Simulation summary

Within PBEsol, the (100) surface of IrRh2Zn [I-4m2] (7.6 Å film) is found to have a near-Fermi-level density of states (DOS, window half-width ≈ 0.2 eV) of 0.994 states/eV per atom. Within HSE06, ZrMoSe3Te [P3m1] (-0.5% biaxial strain in the (0001) plane) is found to have a near-Fermi-level density of states (DOS, window half-width ≈ 0.2 eV) of 0.274 states/eV per atom.